Ta-Cu compound TaCu [#166]
functional: DFT-r2SCAN
unit cell volume (hexagonal axes, Z = 3): 92.22 Å³

ordered AlP0.5As0.5 [#46]
functional: GFN1-xTB (tight binding)
volume of the unit cell (32 atoms): 686.2 Å³
volume per atom: 21.44 Å³

PdTeSe [#164]
functional: HSE06+D3(BJ)
unit-cell volume: 247.9 Å³
number of formula units Z: 4
volume per atom: 20.66 Å³

AlB2-type CrB2
functional: TPSS
remark: doubtful
cell volume (Z = 1): 22.84 Å³

Ta3NbMo2 [P4/mmm]
functional: HISS
unit-cell volume: 102.2 Å³
number of formula units Z: 1

Rb2NaNF6 [#225]
functional: DFT-PBEsol
unit cell volume: 558.9 Å³
number of atoms in the cell: 40

MnAgAu2 [I-4m2]
functional: DFT-r2SCAN
unit-cell volume (8 atoms): 135.4 Å³

Li2CdSiO4 [#121]
functional: DFT-r2SCAN
volume of the unit cell (16 atoms): 171.5 Å³
volume per atom: 10.72 Å³

Ta2O5 (tantalum oxide) [#55]
functional: SevenNet-0 (machine-learned potential)
unit cell volume: 259.9 Å³
number of atoms in the cell: 14

AgLiCdO2 [P3m1]
functional: DFT-r2SCAN
cell volume (Z = 1): 65.25 Å³

BiS2 (bismuth sulfide) [#12]
functional: vdW-DF-cx
unit cell volume (Z = 8): 558.2 Å³

InS (indium sulfide) [#12]
functional: SevenNet-0+D3(BJ) (machine-learned potential)
volume of the conventional unit cell (8 atoms): 210.5 Å³

LaC6 [Pm-3m]
functional: r²SCAN+rVV10
unit cell volume: 72.85 Å³
number of formula units Z: 1

Sc-Ti-Ru compound ScTiRu [#189]
functional: DFT-PBEsol
conventional cell volume (9 atoms): 155.5 Å³

SnPt2S2Te3Se [#8]
functional: HSE06+D3(BJ)
remark: doubtful: it relaxed to a cell whose proportions differ from the given one's by over 8%
volume of the conventional unit cell: 398.2 Å³
number of atoms in the cell: 18

CaBe3O4 (calcium beryllium oxide) [#40]
functional: DFT-r2SCAN
unit cell volume: 307.5 Å³
number of formula units Z: 4
volume per atom: 9.610 Å³